DFT results

Compound  Space group  Functional  Result
K2PbAs2  Ibam  PET-MAD-S 1.6 (machine-learned potential)  cell volume V 716.0 Å³; number of formula units Z 4
PdCrSe3  Pm  r2SCAN+rVV10  cell volume V (20 atoms) 395.4 Å³
Cu3PS4  Pmn21  r²SCAN  cell volume V 273.9 Å³; number of formula units Z 2
AgBF4  Cmcm  r²SCAN  cell volume V 320.4 Å³; number of atoms in the cell 24; volume per atom 13.35 Å³
MgCu2N2  P-3m1  PET-OMAD-S (machine-learned potential)  cell volume V (5 atoms) 50.83 Å³
CsCl-type ScCu  -  r2SCAN+rVV10  cell volume V (Z = 1) 33.52 Å³
GaNbI8  Cmcm  r2SCAN+U  cell volume V (40 atoms) 1750 Å³; volume per atom 43.76 Å³
alpha-WB  I4_1/amd  MACE-MPA-0 (machine-learned potential)  cell volume V 167.5 Å³; number of atoms in the cell 16
Ba5Ir4VO18  P1  r²SCAN  cell volume V 441.8 Å³; number of formula units Z 1; volume per atom 15.78 Å³
CoO2H  P2_12_12_1  r2SCAN+rVV10  cell volume V 107.7 Å³; number of formula units Z 4; volume per atom 6.730 Å³
rhombohedral CsGeBr3  R3m  PBE0  cell volume V (hexagonal axes, Z = 3) 577.4 Å³
NaReO4  P6422  GGA-PBE  cell volume V (Z = 3) 500.4 Å³
Cs2ZrTe3  Cmcm  GGA-PBE  cell volume V (Z = 4) 1369 Å³; volume per atom 57.03 Å³
SiSe  P-1  HSE06+D3(BJ)  cell volume V (Z = 2) 99.79 Å³
BaHgZnSb2  Pnma  r²SCAN  cell volume V 598.0 Å³; number of formula units Z 4
body-centered cubic Ag  -  revPBE  cell volume V 36.77 Å³; number of atoms in the cell 2